First-principles data

With r2SCAN meta-GGA, we obtain for InAsO4 [I41/amd] a bulk modulus B_0 of 152 GPa.
With r²SCAN+rVV10, we obtain for C14H32CaN10O16 [P-1] a computed direct band gap of 1.97 eV.
With rev-vdW-DF2, we obtain for Zr3Si2 [P4/mbm] a net magnetic moment μ of 0.0 μ_B/atom.
Calculations on the ZrS(001)/PtS2(0001) interface with r²SCAN+rVV10 (remark: this method failed a lab check: work of separation) yield an interfacial work of separation of 0.60 J/m².
Calculations on WLiF6 [P-1] with r²SCAN+U yield a net magnetic moment μ of 0.1 μ_B/atom.
Calculations on LaRa2SbO6 [R-3] (-0.75% [11-20] uniaxial strain) with GGA-PBEsol (remark: without LO-TO splitting) yield an ω_max(Γ) of 705 cm-1.
With r2SCAN meta-GGA, we obtain for Bi2NbHf6 [P-62m] an avg. Im ε_inter for λ from 800 to 2500 nm of 40.
Calculations on Ba2P7Br [P21/m] with r²SCAN + SOC yield a valence-band spin-splitting energy of 0.00 meV, a valence-band spin-splitting constant of 0.00 eV Å, a conduction-electron spin splitting of 0.00 meV and a linear spin-splitting coefficient of the conduction band of 0.00 eV Å.
With r²SCAN with HSE06 band edges, we obtain for an interstitial hydrogen atom (H_i) in Pt3Mg2O8 [C2/m] (in equilibrium with the host's decomposition products) a formation energy (charge +1, Fermi level at VBM) of -0.43 eV, a formation energy (charge 0, Fermi level at VBM) of 1.58 eV and a formation energy (charge -1, Fermi level at VBM) of 4.01 eV.
Calculations on F and O on each other's sites in VOF3 [P21/c] (charge: 0) with r²SCAN+rVV10 yield a total energy change on exchanging the positions of two nearby atoms of 0.14 eV.
With r2SCAN meta-GGA, we obtain for the (310) surface of Zn2MnPd2O8 [C2/m] (ending in O over O, from the bulk band edges) an E_vac − E_CBM of 6.2 eV.
With time-dependent r²SCAN, we obtain for Al4NiLi4Si4 [P-43m] a main peak position of the TDDFT energy-loss function of 15.4 eV.
Calculations on AgTeBr4 [Cccm] with r²SCAN+rVV10 yield a width of the hyperbolic frequency range of 1.89 eV and an avg. Im ε_inter for λ from 800 to 2500 nm of 5.7.
Calculations on Ga2AgMg6 [P-62m] (keeping the Mg6CuGa2 lattice) with DFT-LDA yield an electronic density of states near the Fermi level (within about 0.2 eV) of 0.359 states/eV per atom.
With r2SCAN meta-GGA, we obtain for Ga2InAgLa [Imm2] (keeping the LaCuInGa2 lattice) a mean nearest-neighbor separation of 2.668 angstrom and a ⟨d⟩ from the Ag site to its 5 NNs of 2.580 angstrom.
Calculations on Sr3Mg3Pt5TiO18 [C2] with r2SCAN meta-GGA yield a net magnetic moment μ of 0.0 μ_B/atom.